Computed values

When Mg3WO6 in P21/c is calculated with r²SCAN (remark: has imaginary modes), the most imaginary phonon frequency is -64 cm-1 and the highest phonon frequency is 851 cm-1.
When SrCuF6 in R-3m, #166 is calculated with r²SCAN (remark: has imaginary modes), the most imaginary phonon frequency is -88 cm-1.
When HfTiO4 in Cmmm, #65 is calculated with r²SCAN (remark: has imaginary modes), the most imaginary phonon frequency is -173 cm-1 and the highest phonon frequency is 828 cm-1.
When Cr2GeVSe6 in R3, #146 is calculated with r²SCAN (remark: has imaginary modes), the most imaginary phonon frequency is -59 cm-1 and the highest phonon frequency is 257 cm-1.
When monoclinic TaTe2 in C2/m, #12 is calculated with r²SCAN+rVV10 (remark: has imaginary modes), the most imaginary phonon frequency is -24 cm-1 and the highest phonon frequency is 234 cm-1.
We ran r²SCAN on Zr6RuTe2 in P-62m (remark: has imaginary modes) and found that its most imaginary phonon frequency is -8 cm-1 and its highest phonon frequency is 227 cm-1.
When Ba2IrF8 in C2/m is calculated with r²SCAN (remark: has imaginary modes), the most imaginary phonon frequency is -646 cm-1, the highest phonon frequency is 644 cm-1 and the highest longitudinal phonon frequency at gamma is 643 cm-1.
We ran r²SCAN on Nb2O5 in C2 (remark: has imaginary modes) and found that its most imaginary phonon frequency is -149 cm-1, its highest phonon frequency is 834 cm-1 and its highest longitudinal phonon frequency at gamma is 833 cm-1.
When Ba2Mg2MnF10 in C2/m, #12 is calculated with r²SCAN+U (remark: has imaginary modes), the most imaginary phonon frequency is -29 cm-1, the highest phonon frequency is 568 cm-1 and the highest longitudinal phonon frequency at gamma is 564 cm-1.
When KHSi2O5 in Pnma, #62 is calculated with r²SCAN (remark: has imaginary modes), the most imaginary phonon frequency is -583 cm-1, the highest phonon frequency is 1459 cm-1 and the highest longitudinal phonon frequency at gamma is 1459 cm-1.
When cubic CaTiO3 is calculated with r²SCAN (remark: has imaginary modes), the most imaginary phonon frequency is -208 cm-1, the highest phonon frequency is 902 cm-1 and the highest longitudinal phonon frequency at gamma is 844 cm-1.
We ran r²SCAN on Ca2RuF8 in C2/m, #12 (remark: has imaginary modes) and found that its most imaginary phonon frequency is -43 cm-1, its highest phonon frequency is 722 cm-1 and its highest longitudinal phonon frequency at gamma is 722 cm-1.
When 9R-BaRuO3 in R-3m, #166 is calculated with r²SCAN (remark: has imaginary modes), the most imaginary phonon frequency is -185 cm-1.
We ran r²SCAN on Sr2MnMoN4 in Pmmn (remark: has imaginary modes) and found that its most imaginary phonon frequency is -32 cm-1, its highest phonon frequency is 894 cm-1 and its highest longitudinal phonon frequency at gamma is 894 cm-1.
When Ba3Ta2O8 in R-3m, #166 is calculated with r²SCAN (remark: has imaginary modes), the most imaginary phonon frequency is -47 cm-1, the highest phonon frequency is 886 cm-1 and the highest longitudinal phonon frequency at gamma is 886 cm-1.
When BaSrNiF6 in P-31c, #163 is calculated with r²SCAN+U (remark: has imaginary modes), the most imaginary phonon frequency is -41 cm-1, the highest phonon frequency is 438 cm-1 and the highest longitudinal phonon frequency at gamma is 438 cm-1.
We ran r²SCAN on ScGaS2 in P63/mmc (remark: has imaginary modes) and found that its most imaginary phonon frequency is -57 cm-1, its highest phonon frequency is 368 cm-1 and its highest longitudinal phonon frequency at gamma is 368 cm-1.
We ran r²SCAN+U on Sr3CrNb2O9 in P-3m1, #164 (remark: has imaginary modes) and found that its most imaginary phonon frequency is -91 cm-1.
We ran r²SCAN+rVV10 on KN2SO2F5 in P2_1/m, #11 (remark: has imaginary modes) and found that its most imaginary phonon frequency is -30 cm-1, its highest phonon frequency is 1466 cm-1 and its highest longitudinal phonon frequency at gamma is 1466 cm-1.
We ran r²SCAN on NiAs-type NbS in P63/mmc (remark: has imaginary modes) and found that its most imaginary phonon frequency is -95 cm-1 and its highest phonon frequency is 390 cm-1.
When BaPdAs2 in Cmcm, #63 is calculated with r²SCAN (remark: has imaginary modes), the most imaginary phonon frequency is -11 cm-1 and the highest phonon frequency is 193 cm-1.
When B-β CsSnI3 is calculated with r²SCAN+rVV10 (remark: has imaginary modes), the most imaginary phonon frequency is -14 cm-1, the highest phonon frequency is 140 cm-1 and the highest longitudinal phonon frequency at gamma is 134 cm-1.
When NiTeF2 in R-3m, #166 is calculated with r²SCAN+U+rVV10 (remark: has imaginary modes), the most imaginary phonon frequency is -72 cm-1.
We ran r²SCAN on Sm2Bi2Ti3O12 in I4/mmm (remark: has imaginary modes) and found that its most imaginary phonon frequency is -263 cm-1 and its highest phonon frequency is 931 cm-1.